half-Heusler TiPtGe (F-43m, cubic), temperature: 900, carriers: holes, doping: 19 | DFT (r2SCAN) | ratio of the best axis's peak power factor with holes at 900 K by AMSET to the worst axis's at that doping: 1.0 | peak figure of merit with holes at 900 K for an assumed lattice: 1.89 | holes' deformation potential: 1.1 eV | electronic permittivity, as AMSET was given it: 17.4 | static permittivity, as AMSET was given it: 22.5 | polar phonon's effective energy: 32 meV